Simulation summary

We ran HSE06+SOC on conduction-band electrons in tetragonal O8 Sr1 Te3 (P4₂/m) and found that its (PF/τ)_max (300 K) is 11 ×10¹⁰ W/(m K² s), its (PF/τ)_max (600 K) is 31 ×10¹⁰ W/(m K² s) and its (PF/τ)_max (900 K) is 52 ×10¹⁰ W/(m K² s).